Computed values

CaSr₅Te₆ (C2/m, No. 12) was studied in r2SCAN and r2SCAN+rVV10, where its highest polar longitudinal optical phonon frequency equals 184 cm⁻¹.